Calculated properties

Crystal; Space group; Theory; Elongation ratio of the Wulff shape; Equilibrium morphology flatness; Relative area of the most exposed facet family in the Wulff construction [%]; Weighted surface energy of the Wulff shape [J m⁻²]; 5 nm particle formation energy [eV/atom]; Sphericity Ψ of the equilibrium particle shape
tetragonal Sr₃Ti₂O₆; I4/mmm, #139; r2SCAN+rVV10; 1; 1.24; 36; 1.108; -3.093; 0.92
Gd3Rh2Tl3; P-62m; DFT-r2SCAN; 1.02; 1; 52; 0.94; -0.402; 0.95